With SCAN+rVV10, we obtain for trigonal Mg2MnI6 (space group P-31m, trigonal) a volume per atom of 34.1 Å³ per atom.

With r2SCAN, we obtain for CeCrS3 (space group Pnma) an electric field gradient (EFG) Vzz at chromium nuclei of -2.33 ×10²¹ V/m², a ηQ(Cr) of 0.57, a magnitude of the Cr quadrupole coupling constant of 8.47 MHz and a highest ν_NQR(Cr) of 4.46 MHz.